* double perovskite LiBa₂OsO₆: r²SCAN slope of ln(magnetic moment) vs. ln(volume) 0.20, K 94.7 GPa
* Ti-Ru-Rh compound TiRuRh₆ (space group P4/mmm): r²SCAN slope of ln(magnetic moment) vs. ln(volume) 2.82, K 266 GPa
* gold iridium sulfide (AuIr₅S₈) (space group F4̄3m): r²SCAN slope of ln(magnetic moment) vs. ln(volume) 0.13, K 141 GPa
* Mg-Nb-Ru compound MgNb₄Ru₅ (space group P4/mmm): r²SCAN slope of ln(magnetic moment) vs. ln(volume) 7.13, K 197 GPa
* vanadium arsenide (V₄As₃) (space group C2/m): r²SCAN slope of ln(magnetic moment) vs. ln(volume) 2.10, K 103 GPa
* barium copper rhodium oxide (Ba₂Cu₂RhO₆) (space group R3̄m): r²SCAN slope of ln(magnetic moment) vs. ln(volume) 0.12, K 105 GPa
* V-Fe-Ru-Ga compound VFeRuGa (space group F4̄3m): r²SCAN slope of ln(magnetic moment) vs. ln(volume) 13.8, K 193 GPa
* V-Cr-Ru-Al compound VCrRuAl (space group F4̄3m): r²SCAN slope of ln(magnetic moment) vs. ln(volume) 1.55, K 184 GPa
* Sc-Cr-Co compound Sc₂CrCo₃ (space group P6₃/mmc): r²SCAN slope of ln(magnetic moment) vs. ln(volume) 1.54, K 107 GPa
* hafnium nickel rhodium boride (Hf₂Ni₂Rh₄B) (space group I4/mmm): r²SCAN slope of ln(magnetic moment) vs. ln(volume) 2.36, K 230 GPa
* lanthanum aluminum iodide (La₃Al₂I₂) (space group C2/m): r2SCAN+rVV10 slope of ln(magnetic moment) vs. ln(volume) 1.73, K 40.7 GPa
* chromium zirconium titanium sulfide (CrZrTi₂S₆) (space group R3): r²SCAN slope of ln(magnetic moment) vs. ln(volume) 1.26, K 89.0 GPa